First-principles data

As replacing Te in KTlTe$_{2}$ [I4/mcm] (substitution level 1/16) was studied in HSE06 hybrid DFT, where its substitution energy equals 1.62 eV.